Computed values

According to DFT-HSE06, Tl_Pb in litharge (PbO) (remark: further charges may be stable) has an emission bandwidth at 300 K for electron capture by a center of charge 0 of 0.42 eV.
At the DFT-r2SCAN level, ZrRu3B2 (P6/mmm) shows a L* of 77, a CIELAB red-green coordinate a* of -5, a CIELAB b* of 1 and a C* of 5.
According to HSE06 + spin-orbit coupling, holes in 9R perovskite BaSiO3 has a S (600 K, doping 1e+18 cm⁻³) of 680 μV K⁻¹, a S (600 K, doping 1e+19 cm⁻³) of 482 μV K⁻¹, a S (600 K, doping 1e+20 cm⁻³) of 287 μV K⁻¹ and a S (600 K, doping 1e+21 cm⁻³) of 119 μV K⁻¹.
At the DFT-r2SCAN level, Hf3CoTe (hafnium cobalt telluride) (P21/m) shows an ε2^inter(0.5 eV) of 53, an ε2^inter(0.75 eV) of 44, an ε2^inter(1 eV) of 37, an ε2^inter(1.25 eV) of 30, an ε2^inter(1.5 eV) of 25 and an ε2^inter(2 eV) of 20.